Formula & Symmetry & System & Theory & Remark & Result \\
\hline
BeSiAs2 & P-4m2 & H_i center & the study of a defect (r²SCAN+rVV10, against HSE06's band edges) & - & ΔHf of the defect at EF = E_VBM + Eg/2 in its most favorable growth limit 2.00 eV \\
Mg6ZnIn2 & P-62m & Cu_Mg center (12-fold site), 1/18 substitution & GGA-PBEsol & - & DOS within ~0.4 eV of EF 0.392 states/eV per atom \\
ZrTiPt & Imma & - & r²SCAN & - & number of 4d electrons per zirconium atom in filled states 3.1; centroid of the occupied Zr 4d PDOS (EF = 0) -1.83 eV; number of 3d electrons per titanium atom in filled states 2.9; centroid of the occupied Ti 3d PDOS (EF = 0) -1.78 eV; number of 5d electrons per platinum atom in filled states 8.8; centroid of the occupied Pt 5d PDOS (EF = 0) -4.37 eV \\
RhF3 (rhodium(III) fluoride) & Fd-3m & neutral V_F center, 32 atoms/cell & PBE0-1/3 & doubtful: a hybrid seldom loses a moment, so this one has probably kept a false state from its start & calculated widest gap in the density of states around EF 1.817 eV; calculated energy of the lowest unoccupied state relative to the highest occupied state 0.000 eV; net μ_spin per cell 0.000 μB; maximum spin magnetic moment on a single atom 0.000 μB \\